Y3Pt4Zn4 in Immm
functional: r2SCAN
energy above the ground-state hull: 10 meV atom⁻¹
atomization energy per atom: 4.69 eV/atom
density of states at the Fermi energy: 0.45 per eV per atom
bare linear specific-heat coefficient γb: 11.8 mJ/(mol K²)
ρ: 10.5 g/cc
formation energy E_f calculated with spin–orbit coupling (SOC): -0.947 eV/atom

YScMgRu in P4mm
functional: r2SCAN
energy above the ground-state hull: 16 meV atom⁻¹
atomization energy per atom: 4.38 eV/atom
density of states at the Fermi energy: 0.53 per eV per atom
bare linear specific-heat coefficient γb: 5.00 mJ/(mol K²)
ρ: 4.86 g/cc

Zr2PtGe2 in C2/m
functional: r2SCAN
energy above the ground-state hull: 78 meV atom⁻¹
atomization energy per atom: 5.91 eV/atom
density of states at the Fermi energy: 0.35 per eV per atom
bare linear specific-heat coefficient γb: 4.15 mJ/(mol K²)
ρ: 9.57 g/cc
formation energy E_f calculated with spin–orbit coupling (SOC): -0.941 eV/atom

Ga₄Co₂Sc₃ in C2/m, monoclinic
functional: r2SCAN
energy above the ground-state hull: 59 meV atom⁻¹
atomization energy per atom: 4.18 eV/atom
density of states at the Fermi energy: 0.54 per eV per atom
bare linear specific-heat coefficient γb: 11.43 mJ/(mol K²)
ρ: 5.80 g/cc